A vacant Mg site in tetragonal CuMg2InS4 (I-42m) was studied in r2SCAN with HSE06 band edges (remark: further charges may be stable), where its unpaired electron count at charge 0 equals 2, its unpaired electron count at charge -1 equals 1 and its unpaired electron count at charge -2 equals 0.00.
Rb vacancy in Rb4ThMo4O16 (C2/c) (site 8f at 0.23 0.25 0.65) was studied in r2SCAN with HSE06 band edges, where its unpaired electron count at charge +1 equals 0.00, its unpaired electron count at charge 0 equals 1 and its unpaired electron count at charge -1 equals 0.00.
An O substitutional on N in orthorhombic Sr2TaN3 (Cmc21) (8b position, fractional coordinates 0.14, 0.2, 0.53) was studied in r2SCAN with HSE06 band edges (remark: further charges may be stable), where its unpaired electron count at charge +1 equals 0.00 and its unpaired electron count at charge 0 equals 1.
Within r2SCAN with HSE06 band edges, Ca vacancy in CaSi2O5 (P-1) (site 2i at 0.32 0.96 0.32) is found to have an unpaired electron count at charge +2 of 2, an unpaired electron count at charge 0 of 0.00, an unpaired electron count at charge -1 of 1 and an unpaired electron count at charge -2 of 0.00.
A Cr substitutional on Mg in hexagonal Mg2Mo3O8 (P63mc) (Wyck. 2b, frac. coords. 1/3 2/3 0.44) was studied in r2SCAN with HSE06 band edges (remark: further charges may be stable), where its unpaired electron count at charge +1 equals 3 and its unpaired electron count at charge 0 equals 2.
Within r2SCAN with HSE06 band edges, a vacant As site in zircon-type holmium(III) arsenate is found to have an unpaired electron count at charge +2 of 1, an unpaired electron count at charge +1 of 0.00, an unpaired electron count at charge 0 of 1, an unpaired electron count at charge -1 of 0.00 and an unpaired electron count at charge -2 of 1.
Within r2SCAN with HSE06 band edges, a Ge antisite on the As site in chalcopyrite magnesium germanium diarsenide is found to have an unpaired electron count at charge 0 of 1 and an unpaired electron count at charge -1 of 0.00.
A K substitutional on Ba in hexagonal Ba3(BO3)P (P63/mmc) (Wyckoff position 4f (1/3, 2/3, 0.6)) was studied in r2SCAN with HSE06 band edges (remark: further charges may be stable), where its unpaired electron count at charge 0 equals 1 and its unpaired electron count at charge -1 equals 0.00.
H at an interstitial site in monoclinic lithium hexatitanate (C2/m) was studied in r2SCAN with HSE06 band edges, where its unpaired electron count at charge +1 equals 0.00, its unpaired electron count at charge 0 equals 1 and its unpaired electron count at charge -1 equals 0.00.
Within r2SCAN with HSE06 band edges, a Cd antisite on the Na site in rhombohedral Na4CdU3N8 (R-3m) (Wyckoff position 3a (0, 0, 0)) is found to have an unpaired electron count at charge +1 of 0.00 and an unpaired electron count at charge 0 of 1.
Co on Ca's site in CaCo2O4 (Pnma) was studied in r2SCAN with HSE06 band edges, where its unpaired electron count at charge +1 equals 0.00, its unpaired electron count at charge 0 equals 3 and its unpaired electron count at charge -1 equals 4.
Within r2SCAN with HSE06 band edges, a N substitutional on Se in tetragonal Mg5SeS4 (I4/mmm) (remark: further charges may be stable) is found to have an unpaired electron count at charge 0 of 1 and an unpaired electron count at charge -1 of 0.00.